First-principles data

| Formula | Space group | Method | Result |
|---|---|---|---|
| cubic PRhS | P213, No. 198 | HSE06 | calculated E_g^dir 2.485 eV |
| tetragonal GeSY2 | I-42d, No. 122 | HSE06 | calculated E_g^dir 0.892 eV; hole effective mass (harmonic mean over directions) 0.900 m0 |
| YAgSe2 | R-3m | PBE0 | calculated E_g^dir 3.679 eV |
| tetragonal BaBiLi | P4/nmm, No. 129 | HSE06 | calculated E_g^dir 0.656 eV |